First-principles data

Within PBEsol, Ag2Bi2SeTe3 (C2/m) is found to have a formation enthalpy of -0.13 eV atom⁻¹.
Within r²SCAN+SOC, Ca3GeN3 (R-3) is found to have a formation enthalpy of -0.99 eV atom⁻¹.
Within r2SCAN, Co1 In2 Nd1 (Pmma, #51) is found to have a formation enthalpy of -0.36 eV atom⁻¹.
Within r2SCAN, Au1 Cu6 Sn1 (P6̄m2, #187) is found to have a formation enthalpy of 0.00 eV atom⁻¹.
Within PET-OMat-S (machine-learned potential), Ca3 Pb1 Se4 (Imma, #74) is found to have a formation enthalpy of -1.65 eV atom⁻¹.
C1 Nb2 Se2 (R3̄m, #166) was studied in r²SCAN+D3(BJ), where its formation enthalpy equals -0.93 eV atom⁻¹.
Within r2SCAN, O5 Te1 Zr1 (C2/c, #15) is found to have a formation enthalpy of -2.17 eV atom⁻¹.
Within r²SCAN+rVV10, As2 Ba1 Ge2 In2 (R3̄m, #166) is found to have a formation enthalpy of -0.54 eV atom⁻¹.
Mg5PdAl (P4/mmm) was studied in HSE06, where its formation enthalpy equals -0.27 eV atom⁻¹.
Within r2SCAN, SrAu4Ge2 (C2/m) is found to have a formation enthalpy of -0.37 eV atom⁻¹.
YAcGeO5 (C2/c) was studied in r2SCAN, where its formation enthalpy equals -3.11 eV atom⁻¹.
Within r2SCAN, Ba3 O9 Ru2 Zr1 (P6₃/mmc, #194) is found to have a formation enthalpy of -2.56 eV atom⁻¹.
CdSn3Se4 (R-3m) was studied in N12 (remark: doubtful: it includes the strain energy of another functional's geometry), where its formation enthalpy equals -0.38 eV atom⁻¹.
Within r2SCAN, K3 O6 Sb1 Sr2 (C2/m, #12) is found to have a formation enthalpy of -2.17 eV atom⁻¹.
In experiments on CrAsO4 (phase not stated), the formation enthalpy is -1062.1 kJ/mol (298.15 K). Within r²SCAN+U, chromium(III) arsenate (CrAsO₄) (I4₁md, #109) is found to have a formation enthalpy of -1.81 eV atom⁻¹.
Within r2SCAN, U3ZrC4 (P2/c) is found to have a formation enthalpy of -0.43 eV atom⁻¹.